| Formula | Symmetry | Case | Theory | Remark | Largest principal value of the r2SCAN+U BTE lattice thermal conductivity tensor at room temperature [W m-1 K-1] | r2SCAN+U phonon thermal conductivity in the b direction at room temperature from the Boltzmann transport equation [W m-1 K-1] |
|---|---|---|---|---|---|---|
| MgV4O10 | Amm2 | temperature: 300 | r2SCAN+U | without scattering by spins | 4.52 | 4.52 |